{"formula": "UPdGe", "sg": "Pnma, #62", "xc": "r2SCAN", "cell volume V [Å³]": 241.8, "number of atoms in the cell": 12, "volume per atom [Å³]": 20.15}
{"formula": "CaMg6La", "sg": "P-6m2, #187", "xc": "PET-OMat-S (machine-learned potential)", "cell volume V (8 atoms) [Å³]": 217.1}
{"formula": "YNi4B", "sg": "P6/mmm, #191", "xc": "r2SCAN", "cell volume V [Å³]": 145.8, "number of formula units Z": 2, "volume per atom [Å³]": 12.15}
{"formula": "HfZrSe4", "sg": "Pc", "xc": "PBE", "cell volume V [Å³]": 279.9, "number of formula units Z": 2}
{"formula": "Ba2Mg2Au2SiGe3", "sg": "C2", "xc": "PBEsol", "remark": "doubtful: it relaxed to a cell whose proportions differ from the given one's by over 8%", "cell volume V [Å³]": 447.3, "number of formula units Z": 2}
{"formula": "Sn2AuI7", "sg": "P-1, #2", "xc": "MACE-MPA-0+D3(BJ) (machine-learned potential)", "cell volume V (10 atoms) [Å³]": 377.1}
{"formula": "Rh3Zn", "sg": "Imm2, #44", "xc": "LDA", "cell volume V [Å³]": 105.3, "number of formula units Z": 2}
{"formula": "SbGa4NAs4", "sg": "R3m, #160", "xc": "PBEsol", "cell volume V (hexagonal axes, Z = 3) [Å³]": 642.3}
{"formula": "SbNO", "sg": "I212121, #24", "xc": "SevenNet-l3i5 (machine-learned potential)", "cell volume V [Å³]": 245.5, "number of formula units Z": 4, "volume per atom [Å³]": 20.46}
{"formula": "AlHf2O3", "sg": "P1", "xc": "r2SCAN", "cell volume V (Z = 12) [Å³]": 936.7}
{"formula": "Na2NiTiO4", "sg": "C2/c, #15", "xc": "r2SCAN+U", "cell volume V (32 atoms) [Å³]": 334.1, "volume per atom [Å³]": 10.44}
{"formula": "C6H6S4", "sg": "P21", "xc": "r2SCAN+D3(BJ)", "cell volume V (Z = 2) [Å³]": 406.2}
{"formula": "HfZrV10", "sg": "C2/m", "xc": "r2SCAN", "cell volume V [Å³]": 355.1, "number of formula units Z": 2}
{"formula": "Cs7BaHg4Ge4Te16", "sg": "C2, #5", "xc": "HSEsol", "cell volume V (64 atoms) [Å³]": 2310, "volume per atom [Å³]": 36.09}
{"formula": "CoAuSi2", "sg": "Pmn21, #31", "xc": "r2SCAN", "cell volume V [Å³]": 112.0, "number of atoms in the cell": 8, "volume per atom [Å³]": 14.00}
{"formula": "Ta3NbS8", "sg": "R-3m", "xc": "HSE06+D3(BJ)", "cell volume V (hexagonal axes) [Å³]": 665.1, "number of formula units Z": 3}
{"formula": "CrWMn2Rh12", "sg": "I4/mmm", "xc": "PET-OMat-S (machine-learned potential)", "cell volume V [Å³]": 444.0, "number of formula units Z": 2}
{"formula": "Sc4C2SbP", "sg": "Amm2", "xc": "PET-OMat-S (machine-learned potential)", "cell volume V [Å³]": 271.8, "number of formula units Z": 2, "volume per atom [Å³]": 16.99}
{"formula": "Zr2CO6", "sg": "P-1, #2", "xc": "r2SCAN+rVV10", "cell volume V (36 atoms) [Å³]": 448.9}
{"formula": "Hf4Ta4Mn7Ru", "sg": "P-43m, #215", "xc": "r2SCAN", "cell volume V (16 atoms) [Å³]": 239.4}
{"formula": "WVC2", "sg": "P-6", "xc": "HSE03", "cell volume V [Å³]": 125.1, "number of atoms in the cell": 12, "volume per atom [Å³]": 10.43}
{"formula": "LiLaNi", "sg": "Pnma, #62", "xc": "PBEsol", "cell volume V [Å³]": 234.6, "number of formula units Z": 4}
{"formula": "CsBiS2", "sg": "R-3m, #166", "xc": "BLYP", "cell volume V (hexagonal axes, 12 atoms) [Å³]": 399.6, "volume per atom [Å³]": 33.30}
{"formula": "TaNb3N4", "sg": "C2/m, #12", "xc": "PBEsol", "cell volume V [Å³]": 333.8, "number of atoms in the cell": 32}
{"formula": "Ba2ZrTiO6", "sg": "Fm-3m", "xc": "PBE", "cell volume V [Å³]": 564.1, "number of atoms in the cell": 40}
{"formula": "ZnGaNO", "sg": "Pmc21, #26", "xc": "HSEsol", "cell volume V [Å³]": 91.47, "number of atoms in the cell": 8}
{"formula": "gallia", "sg": "R-3, #148", "xc": "MACE-MPA-0 (machine-learned potential)", "cell volume V (hexagonal axes, 30 atoms) [Å³]": 313.8}
{"formula": "lonsdaleite elemental silicon", "xc": "optB86b-vdW", "cell volume V [Å³]": 81.11, "number of atoms in the cell": 4}
{"formula": "SrCu", "sg": "Pm-3m, #221", "xc": "HSE06", "cell volume V [Å³]": 56.44, "number of formula units Z": 1}
{"formula": "CdIn5O8", "sg": "F-43m, #216", "xc": "r2SCAN+rVV10", "cell volume V [Å³]": 778.4, "number of formula units Z": 4, "volume per atom [Å³]": 13.90}
{"formula": "Nb4Fe4Ru4Al3Ga", "sg": "P-43m, #215", "xc": "r2SCAN", "cell volume V (16 atoms) [Å³]": 219.6}
{"formula": "palladium monosilicide", "sg": "Pmmn, #59", "xc": "LDA", "cell volume V [Å³]": 54.78, "number of formula units Z": 2}